[r²SCAN with HSE06 band edges] AgZn2GaO4 in I-42m, Zn on the Ag site (ZnAg), Δμ from equilibrium with the host's decomposition products (remark: further charges may be stable): formation energy with Fermi level at valence band top (charge +1) = -1.28 eV, formation energy with Fermi level at valence band top (charge 0) = 0.34 eV
[r²SCAN with HSE06 band edges] AgInW2O8 in P2/c, interstitial O, in the growth that favours it most (remark: further charges may be stable): formation energy with Fermi level at valence band top (charge +2) = 1.36 eV, formation energy with Fermi level at valence band top (charge +1) = 2.04 eV, formation energy with Fermi level at valence band top (charge 0) = 2.59 eV, formation energy with Fermi level at valence band top (charge -1) = 4.67 eV, formation energy with Fermi level at valence band top (charge -2) = 6.67 eV
[r²SCAN with HSE06 band edges] Tl3BS3 in P21/m, vacancy on the S sublattice (VS), Wyckoff 4f, x = 0.25, y = 0.59, z = 0.18, most favourable chemical potentials for this defect (remark: further charges may be stable): formation energy with Fermi level at valence band top (charge +2) = -0.54 eV, formation energy with Fermi level at valence band top (charge +1) = 0.99 eV, formation energy with Fermi level at valence band top (charge 0) = 2.37 eV, formation energy with Fermi level at valence band top (charge -1) = 4.21 eV, formation energy with Fermi level at valence band top (charge -2) = 6.02 eV
[r²SCAN with HSE06 band edges] La2Ti2SiO9 in C2/m, vacancy on the O sublattice (VO), Wyckoff position 8j (0.16, 0.26, 0.48), chemical potential limit giving the lowest defect formation energy (remark: further charges may be stable): formation energy with Fermi level at valence band top (charge +2) = -6.58 eV
[r²SCAN with HSE06 band edges] ZnGaON in Pca21, Ni at the Zn position (NiZn), Δμ from equilibrium with the host's decomposition products (remark: further charges may be stable): formation energy with Fermi level at valence band top (charge +1) = 1.81 eV, formation energy with Fermi level at valence band top (charge 0) = 2.80 eV, formation energy with Fermi level at valence band top (charge -1) = 5.99 eV
[r²SCAN+rVV10 with HSE06 band edges] GeSeS in P21/c, S vacancy, in the growth that favours it most: formation energy with Fermi level at valence band top (charge +2) = 0.31 eV, formation energy with Fermi level at valence band top (charge 0) = 0.92 eV, formation energy with Fermi level at valence band top (charge -1) = 2.88 eV, formation energy with Fermi level at valence band top (charge -2) = 5.07 eV
[r²SCAN with HSE06 band edges] Ba2ZnN2 in I4/mmm, N on the Zn site (NZn), at the chemical potential limit most favorable to the defect (remark: further charges may be stable): formation energy with Fermi level at valence band top (charge +1) = 0.63 eV
[r²SCAN with HSE06 band edges] lanthanum borogermanate in P31, Ge on the La site (GeLa), at the chemical potential limit most favorable to the defect: formation energy with Fermi level at valence band top (charge +1) = 1.42 eV, formation energy with Fermi level at valence band top (charge 0) = 3.64 eV, formation energy with Fermi level at valence band top (charge -1) = 5.43 eV
[r²SCAN+rVV10 with HSE06 band edges] Bi3GaS6 in Cmc21, F at the S position (FS), Wyckoff site 8b, x = 0.16, y = 0.03, z = 0.29, growth conditions minimizing the defect formation energy: formation energy with Fermi level at valence band top (charge +1) = -1.02 eV, formation energy with Fermi level at valence band top (charge -1) = 2.31 eV
[r²SCAN with HSE06 band edges] Sc2WO6 in P42/mnm, N at the O position (NO), Wyckoff position 8j (0.31, 0.31, 0.35), chemical potential limit giving the lowest defect formation energy: formation energy with Fermi level at valence band top (charge 0) = 3.18 eV, formation energy with Fermi level at valence band top (charge -1) = 4.40 eV
[r²SCAN with HSE06 band edges] Sr2GaTaO6 in I4/m, Si on Ga's site, in the growth that favours it most (remark: further charges may be stable): formation energy with Fermi level at valence band top (charge +1) = -2.36 eV, formation energy with Fermi level at valence band top (charge 0) = 2.49 eV
[r²SCAN with HSE06 band edges] BeSiAsP in I212121, P on the As site (PAs), at the chemical potential limit most favorable to the defect: formation energy with Fermi level at valence band top (charge 0) = -0.06 eV
[r²SCAN with HSE06 band edges] barium hexafluorostannate in R-3, Al at the Sn position (AlSn), at the chemical potential limit most favorable to the defect (remark: further charges may be stable): formation energy with Fermi level at valence band top (charge -1) = 3.85 eV
[r²SCAN with HSE06 band edges] CdZnS2 in Pmc21, Al at the Zn position (AlZn), at the chemical potential limit most favorable to the defect: formation energy with Fermi level at valence band top (charge +1) = -1.87 eV, formation energy with Fermi level at valence band top (charge 0) = 0.72 eV
[r²SCAN with HSE06 band edges] zinc-blende GaP in F-43m, interstitial P, in the growth that favours it most: formation energy with Fermi level at valence band top (charge +3) = 3.11 eV, formation energy with Fermi level at valence band top (charge +2) = 3.14 eV, formation energy with Fermi level at valence band top (charge +1) = 3.23 eV, formation energy with Fermi level at valence band top (charge 0) = 3.88 eV, formation energy with Fermi level at valence band top (charge -1) = 5.22 eV, formation energy with Fermi level at valence band top (charge -2) = 7.93 eV
[r²SCAN with HSE06 band edges] SrAl2S4 in Fddd, Cl on S's site, site 32h at 0.0 0.25 0.67, in the growth that favours it most: formation energy with Fermi level at valence band top (charge +1) = -1.80 eV, formation energy with Fermi level at valence band top (charge 0) = 2.05 eV, formation energy with Fermi level at valence band top (charge -1) = 5.64 eV, formation energy with Fermi level at valence band top (charge -2) = 10.22 eV, formation energy with Fermi level at valence band top (charge -3) = 15.21 eV
[r²SCAN+rVV10 with HSE06 band edges] Sr3Te2S in I4/mmm, Li at the Sr position (LiSr), Wyckoff site 2a, (x, y, z) = (0, 0, 0), atomic chemical potentials minimizing the defect formation energy (remark: further charges may be stable): formation energy with Fermi level at valence band top (charge +1) = 1.96 eV, formation energy with Fermi level at valence band top (charge 0) = 1.25 eV, formation energy with Fermi level at valence band top (charge -1) = 1.47 eV
[r²SCAN+rVV10 with HSE06 band edges] monoclinic arsenic tritelluride, As interstitial (As(i)), at the chemical potential limit most favorable to the defect (remark: further charges may be stable; From another starting structure this defect rearranged the whole cell, so a lower form exists, its energies are upper limits, and its levels may be wrong): formation energy with Fermi level at valence band top (charge +3) = 0.51 eV, formation energy with Fermi level at valence band top (charge +2) = 1.03 eV, formation energy with Fermi level at valence band top (charge +1) = 1.39 eV
[r²SCAN+rVV10 with HSE06 band edges] CsSmSiS4 in P212121, vacancy on the Sm sublattice (VSm), at the chemical potential limit most favorable to the defect (remark: further charges may be stable): formation energy with Fermi level at valence band top (charge +3) = 1.24 eV, formation energy with Fermi level at valence band top (charge +2) = 1.17 eV, formation energy with Fermi level at valence band top (charge +1) = 1.42 eV, formation energy with Fermi level at valence band top (charge 0) = 2.56 eV, formation energy with Fermi level at valence band top (charge -1) = 3.51 eV, formation energy with Fermi level at valence band top (charge -3) = 7.85 eV
[r²SCAN with HSE06 band edges] LiNbO3-type magnesium titanate, O interstitial (O(i)), at the chemical potential limit most favorable to the defect (remark: further charges may be stable): formation energy with Fermi level at valence band top (charge +1) = 1.93 eV, formation energy with Fermi level at valence band top (charge 0) = 3.45 eV, formation energy with Fermi level at valence band top (charge -1) = 6.63 eV, formation energy with Fermi level at valence band top (charge -2) = 9.39 eV
[r²SCAN with HSE06 band edges] stibiocolumbite (NbSbO4), O interstitial (O(i)), at the chemical potential limit most favorable to the defect (remark: further charges may be stable): formation energy with Fermi level at valence band top (charge 0) = 1.91 eV, formation energy with Fermi level at valence band top (charge -2) = 5.82 eV
[r²SCAN+rVV10 with HSE06 band edges] BiSiTe3 in R-3, Sb at the Te position (SbTe), at the chemical potential limit most favorable to the defect: formation energy with Fermi level at valence band top (charge 0) = 0.89 eV, formation energy with Fermi level at valence band top (charge -1) = 0.90 eV
[r²SCAN with HSE06 band edges] YSc3O6 in Ia-3, interstitial Sc, in the growth that favours it most (remark: further charges may be stable): formation energy with Fermi level at valence band top (charge +3) = -10.14 eV, formation energy with Fermi level at valence band top (charge +2) = -6.06 eV, formation energy with Fermi level at valence band top (charge -1) = 8.38 eV
[r²SCAN+rVV10 with HSE06 band edges] P2N6H10S in P21/c, Si at the N position (SiN), 4e (0.01, 0.56, 0.24), μi from equilibrium with the host's decomposition phases: formation energy with Fermi level at valence band top (charge +1) = 1.77 eV, formation energy with Fermi level at valence band top (charge 0) = 4.67 eV, formation energy with Fermi level at valence band top (charge -1) = 7.37 eV
[r²SCAN with HSE06 band edges] inverse spinel magnesium gallate in P4122, Mg on the Ga site (MgGa), Wyckoff site 4b, x = 0.5, y = 0.24, z = 0, growth conditions minimizing the defect formation energy: formation energy with Fermi level at valence band top (charge +1) = 1.39 eV, formation energy with Fermi level at valence band top (charge 0) = 1.41 eV, formation energy with Fermi level at valence band top (charge -1) = 2.85 eV
[r²SCAN with HSE06 band edges] Ag4P2S7 in C2/c, Li interstitial defect (Li(i)), at the chemical potential limit most favorable to the defect (remark: further charges may be stable): formation energy with Fermi level at valence band top (charge +1) = 0.04 eV
[r²SCAN with HSE06 band edges] Mg6ZrO8 in Fm-3m, H interstitial defect (H(i)), at the chemical potential limit most favorable to the defect (remark: The perfect crystal gains by a distortion that a defect or a carrier set off in another calculation, so it is probably unstable at 0 K, and these numbers are for the undistorted form): formation energy with Fermi level at valence band top (charge +1) = -2.54 eV, formation energy with Fermi level at valence band top (charge 0) = 2.25 eV, formation energy with Fermi level at valence band top (charge -1) = 7.51 eV
[r²SCAN with HSE06 band edges] Sr3Mg2Cu2As4 in P-3m1, Fe at the Mg position (FeMg), at the chemical potential limit most favorable to the defect: formation energy with Fermi level at valence band top (charge +1) = 0.78 eV, formation energy with Fermi level at valence band top (charge 0) = 0.61 eV, formation energy with Fermi level at valence band top (charge -1) = 1.16 eV
[r²SCAN+rVV10 with HSE06 band edges] rock-salt BaS in Fm-3m, N on S's site, in the growth that favours it most (remark: further charges may be stable): formation energy with Fermi level at valence band top (charge +3) = -0.30 eV, formation energy with Fermi level at valence band top (charge +2) = -0.45 eV, formation energy with Fermi level at valence band top (charge +1) = 0.56 eV, formation energy with Fermi level at valence band top (charge 0) = 1.53 eV, formation energy with Fermi level at valence band top (charge -1) = 3.62 eV
[r²SCAN+rVV10 with HSE06 band edges] CuMgInTe3 in Cm, vacancy on the In sublattice (VIn), at the chemical potential limit most favorable to the defect: formation energy with Fermi level at valence band top (charge -2) = 2.92 eV, formation energy with Fermi level at valence band top (charge -3) = 4.10 eV
[r²SCAN with HSE06 band edges] tantala in Cm, Li interstitial defect (Li(i)), at the chemical potential limit most favorable to the defect (remark: further charges may be stable): formation energy with Fermi level at valence band top (charge +1) = -2.61 eV
[r²SCAN with HSE06 band edges] CdZnO2 in Pna21, O interstitial (O(i)), at the chemical potential limit most favorable to the defect: formation energy with Fermi level at valence band top (charge +1) = 1.96 eV, formation energy with Fermi level at valence band top (charge 0) = 2.72 eV, formation energy with Fermi level at valence band top (charge -1) = 4.73 eV, formation energy with Fermi level at valence band top (charge -2) = 6.58 eV